Formula, Space group, Theory, Result
InAl2PAs2, Imm2, MACE-MPA-0 (machine-learned potential), unit cell volume 291.0 Å³; number of formula units Z 2
EuO, Fm-3m, PBEsol, conventional cell volume (8 atoms) 122.1 Å³
ScGeSb, No. 129, PET-OMAD-S (machine-learned potential), cell volume (Z = 2) 124.7 Å³
C₁₀H₁₀Cl₂CoN₂O₂, No. 15, r²SCAN+rVV10, unit cell volume 1162 Å³; number of formula units Z 4; volume per atom 10.76 Å³
B₄N₂AsP, No. 6, PBEsol, volume of the unit cell 71.68 Å³; number of formula units Z 1; volume per atom 8.960 Å³
BeMg₅SSe₅, No. 146, PBEsol, unit cell volume (hexagonal axes) 856.0 Å³; number of formula units Z 3
Hf₂CSi, No. 26, PBEsol, volume of the unit cell (Z = 2) 111.1 Å³; volume per atom 13.89 Å³
Hg₃STe₂, No. 1, PET-OMat-S (machine-learned potential), conventional cell volume (12 atoms) 385.8 Å³
CuSr₂, No. 140, PET-OMat-S (machine-learned potential), volume of the unit cell 424.0 Å³; number of atoms in the cell 12
ordered Mg₀.₁Cd₀.₁Hg₀.₈Se, No. 156, PBEsol, cell volume V 574.2 Å³; number of atoms in the cell 20; volume per atom 28.71 Å³
RhPd2, P4/nmm, r²SCAN, unit cell volume (6 atoms) 87.06 Å³; volume per atom 14.51 Å³
U₄CeO₁₀, No. 166, r²SCAN+U, "unit cell volume (hexagonal axes, Z = 3) 615.1 Å³; volume per atom 13.67 Å³"